Y4Ni3Au (space group Pmm2) by r2SCAN → plasma frequency ω_p 4.00 eV, rms band velocity at the Fermi level 4.41 ×10⁵ m/s, ρλ 14.4 ×10⁻¹⁶ Ω m², ħω_p,min 2.47 eV, ħω_p (max) 4.84 eV, ρλ product along the best axis 10.1 ×10⁻¹⁶ Ω m²
LaMgAg4 (space group F-43m) by r2SCAN → plasma frequency ω_p 4.07 eV, rms band velocity at the Fermi level 5.34 ×10⁵ m/s, ρλ 16.1 ×10⁻¹⁶ Ω m²